DFT results

r2SCAN meta-GGA gives HfCu2Zn10 in Fmmm an elastic tensor component C44 of 91.7 GPa, an elastic tensor component C55 of 63.1 GPa and an elastic tensor component C66 of 67.2 GPa.
r2SCAN meta-GGA predicts that IrTeCl2 in #12 has a theoretical smallest direct gap including spin–orbit coupling (SOC) of 1.22 eV.
SevenNet-l3i5 (machine-learned potential) predicts that Zr3MoC2N2 in #8 has a lowest optical phonon frequency at Γ (imaginary shown as negative) of 109.0 cm-1.
r2SCAN meta-GGA gives Mn3GeN in #221 an average volume of manganese atoms by Bader partitioning of 11.0 Å^3, an average volume of germanium atoms by Bader partitioning of 21.1 Å^3 and an average volume of nitrogen atoms by Bader partitioning of 9.9 Å^3.
r2SCAN meta-GGA predicts that GdPdTl in #189 has an electric field gradient Vzz at Gd of 3.02 ×10²¹ V/m², a ηQ(Gd) of 0.72, an abs(CQ) for Gd of 92.8 MHz, a frequency of the uppermost Gd NQR line of 50.2 MHz, an electric field gradient Vzz at Tl of -11.9 ×10²¹ V/m² and a ηQ(Tl) of 0.20.
r2SCAN+rVV10 gives RbGdTe4 in P4/nbm a splitting between the top valence band and the next same-spin band of 0.63 eV.
r2SCAN meta-GGA gives Ta5Sn in Cmmm a heat of formation of -0.05 eV per atom.
r2SCAN+rVV10 predicts that Tl(0001) on BaF2(111) (fluorite structure) (remark: this method failed a lab check: a work of adhesion's change between two substrates) has a work of separation of 0.32 J/m², a work of adhesion (capped at twice the metal surface energy) of 0.32 J/m² and an equilibrium wetting angle θeq of 108 degrees.